DFT results

[r2SCAN, with a core hole] hexagonal nickel monoantimonide: mean Ni 2p3/2 binding energy with a core hole = 852.67 eV, range of the Ni 2p3/2 binding energies over the sites = 0.00 eV